Formula & Space group & Functional & Electron DOS effective mass [m_0] & Conduction band effective density of states Nc at 300 K [cm^-3] & Splitting between the lowest CB and the next like-spin CB [eV] & Energy offset to the CBM of the other spin channel [eV] & Hole effective mass [m_0] & Density-of-states mass md* for holes [m_0] \\
\hline
trigonal Cs3EuSb2O6 & P-3m1, No. 164 & r²SCAN & 5.3 & 3.1e+20 & 2.83 & 2.82 & 3.6 & 5.8 \\